First-principles data

1. Ag2ThBr8 in C2/m, monoclinic: r²SCAN+rVV10 energy above hull 84 meV/atom, cohesive energy 3.21 eV/atom, density 4.79 g/cm³, formation energy with spin-orbit coupling -0.980 eV/atom
2. Sn2TeSe in Pmc2_1, orthorhombic: r²SCAN+rVV10 energy above hull 21 meV/atom, cohesive energy 3.39 eV/atom, density 6.17 g/cm³, formation energy with spin-orbit coupling -0.349 eV/atom
3. AlSbO3 in R-3, rhombohedral: r²SCAN+rVV10 energy above hull 1 meV/atom, cohesive energy 5.43 eV/atom, density 4.70 g/cm³, formation energy with spin-orbit coupling -2.407 eV/atom
4. TlInO3 in R-3, rhombohedral: r²SCAN energy above hull 25 meV/atom, cohesive energy 3.89 eV/atom, density 9.00 g/cm³, formation energy with spin-orbit coupling -1.271 eV/atom
5. Li2Ga2GeS6 in Fdd2, orthorhombic: r²SCAN energy above hull 33 meV/atom, cohesive energy 3.71 eV/atom, density 2.89 g/cm³
6. NaCe5S8 in I-4, tetragonal: r²SCAN energy above hull 0.0 meV/atom, cohesive energy 5.51 eV/atom, density 5.02 g/cm³
7. Sn3Br5Cl in Cmmm: r²SCAN+rVV10 energy above hull 72 meV/atom, cohesive energy 2.95 eV/atom, density 4.17 g/cm³, formation energy with spin-orbit coupling -0.817 eV/atom
8. Ba5Bi4 in Cmce, orthorhombic: r²SCAN+rVV10 energy above hull 0.0 meV/atom, cohesive energy 3.56 eV/atom, density 6.59 g/cm³, formation energy with spin-orbit coupling -1.177 eV/atom
9. AlVO4 in P6_3mc, hexagonal: r²SCAN energy above hull 39 meV/atom, cohesive energy 6.09 eV/atom, density 1.88 g/cm³
10. Li4Sn3V5O16 in P1, triclinic: r²SCAN+U energy above hull 60 meV/atom, density 4.91 g/cm³, formation energy with spin-orbit coupling -2.263 eV/atom
11. C8H14N4OS in P-1, triclinic: r²SCAN+rVV10 energy above hull 236 meV/atom, cohesive energy 4.37 eV/atom, density 1.42 g/cm³
12. Rb2BiWO4(PO4) in Ibca, orthorhombic: r²SCAN energy above hull 0.0 meV/atom, cohesive energy 5.17 eV/atom, density 5.26 g/cm³, formation energy with spin-orbit coupling -2.212 eV/atom
13. CaPd(CO3)2 in R-3, rhombohedral: r²SCAN energy above hull 45 meV/atom, cohesive energy 5.54 eV/atom, density 3.87 g/cm³
14. MgAuF6 in C2/c, monoclinic: r²SCAN energy above hull 72 meV/atom, cohesive energy 3.35 eV/atom, density 5.59 g/cm³, formation energy with spin-orbit coupling -2.075 eV/atom
15. CsErVBr6 in P312, trigonal: r²SCAN+U+rVV10 (remark: 4f levels left out) energy above hull 46 meV/atom, density 4.07 g/cm³, net moment without 4f moments 3 μB per formula unit
16. BaCoO2 in P3_121, trigonal: r²SCAN+U energy above hull 0.0 meV/atom, density 5.63 g/cm³